{"formula": "BaMn2F6", "sg": "P-31m", "xc": "r2SCAN+U", "m_h (∥ ab) [m0]": 7.5}
{"formula": "Hf3Pt2AuZn3", "sg": "P-62m", "xc": "r²SCAN", "average atomic basin volume of hafnium from Bader analysis [Å³]": 13.6, "average atomic basin volume of platinum from Bader analysis [Å³]": 24.4, "average atomic basin volume of gold from Bader analysis [Å³]": 22.9, "average atomic basin volume of zinc from Bader analysis [Å³]": 14.2}
{"formula": "InAlO2", "sg": "R-3m", "case": "electrons", "xc": "r2SCAN+SOC", "remark": "The undoped crystal's own electrons and holes change the coefficient by 10 μV/K or more up to 10¹⁸ per cm³ at 300 K, up to 10¹⁹ at 600 K and up to 10²⁰ at 900 K, and the second set's often at heavier doping and lower temperature too. Those values, of which some even have their sign reversed, hang on the gap, and on giving electrons and holes the same relaxation time. r2SCAN usually makes a gap too narrow. HSE06 gives these bands a gap of 0.38 eV", "Seebeck coefficient (1e+18 cm⁻³ doping, 900 K) [uV/K]": 87, "Seebeck coefficient (1e+19 cm⁻³ doping, 900 K) [uV/K]": 42, "Seebeck coefficient (1e+20 cm⁻³ doping, 900 K) [uV/K]": -224, "Seebeck coefficient (1e+21 cm⁻³ doping, 900 K) [uV/K]": -123}
{"formula": "hexagonal MnGa2Al6", "sg": "P-6", "xc": "SCAN", "remark": "doubtful: it includes the strain energy of another functional's geometry", "energy measured from that of the P-62m ordering with an unlike-pair fraction of 0% [meV/atom]": 63.94}
{"formula": "rhombohedral Ba3CdIrO6", "sg": "R-3c", "xc": "r2SCAN shifted to the HSE06 gap", "ordinary refractive index at 589 nm": 1.96, "index of refraction for c-polarized light (589 nm)": 0.35}
{"formula": "orthorhombic Zr3Bi2Te", "sg": "Cmcm", "xc": "r²SCAN", "mean atomic volume [Å3/atom]": 24.8}
{"formula": "Li2In2SiS6", "sg": "Cc", "xc": "r2SCAN+rVV10", "D_calc [g/cm^3]": 3.22, "energy above the convex hull of competing phases [meV/atom]": -16, "energy of cohesion [eV atom⁻¹]": 3.92, "observed": "density = 3.203 g/cm³ (monoclinic, from X-ray cell)"}
{"formula": "tetragonal ScRhCuZn", "sg": "I-4m2", "xc": "r²SCAN", "absorptive part of the interband relative permittivity at 0.5 eV": 23, "absorptive part of the interband relative permittivity at 0.75 eV": 34, "absorptive part of the interband relative permittivity at 1 eV": 37, "absorptive part of the interband relative permittivity at 1.25 eV": 23, "absorptive part of the interband relative permittivity at 1.5 eV": 19, "absorptive part of the interband relative permittivity at 2 eV": 17}
{"formula": "rhombohedral Rb4DyHo3Se8", "sg": "R-3m", "xc": "r2SCAN+rVV10", "minimum holmium–selenium bond distance d_min [Å]": 2.86, "minimum dysprosium–selenium bond distance d_min [Å]": 2.87, "minimum rubidium–selenium bond distance d_min [Å]": 3.39}
{"formula": "triclinic Gd3UO7", "sg": "P-1", "xc": "r2SCAN+U", "ΔE to next VB (same spin) [eV]": 0.33, "splitting between the highest spin-up and highest spin-down valence states [eV]": 1.17}
{"formula": "filled Re3B-type V3PN", "case": "(110) surface plane, 8.8 Å thick layer", "xc": "HISS", "calculated bandgap energy [eV]": 0.00, "observed": "bulk V3PN (filled Re3B type, Cmcm): band gap = 0 eV (a metal, no gap)"}
{"formula": "Ba2MoO4", "sg": "I4/mmm", "xc": "r²SCAN", "largest site-resolved magnetic moment [Bohr magnetons]": 0.91, "saturation magnetisation μ_0M_s [T]": 0.00, "magnitude of the spin polarization at the Fermi level [%]": 0.00, "lowest energy among non-FM spin configurations, referenced to FM [meV per magnetic atom]": -59}